MgAg2GeO4 (No. 82), (100) slab, 10.0 Å thin film by HSE12s -> calculated band gap 2.28 eV
CsRbInBiI6 (No. 216) by evGW@r²SCAN -> calculated band gap 1.22 eV
Ti3Ta3Al2C4 (No. 156) by HSE06 hybrid DFT -> calculated band gap 0.00 eV
NbSn3S8 (No. 164) by r²SCAN+rVV10 -> calculated band gap 0.00 eV
LuGaF6 (No. 148) by EV93 -> calculated band gap 6.53 eV
silver tetracyanoborate (No. 215) by GW (G0W0 from r²SCAN) -> calculated band gap 7.46 eV
Sr2SnSe4 (No. 40) by HSE06 hybrid DFT -> calculated band gap 2.87 eV
Zr3SSeTe4 (No. 156) by EV93 -> calculated band gap 0.00 eV